formula & symmetry & system & theory & remark & E$_{ads}$(dissociated CH$_{4}$, adjacent fragments, r2SCAN) [eV] \\
\hline
ScCu4Ag & F-43m & (111) surface & r²SCAN & on the Cu side of (111), next to Cu & 0.51 \\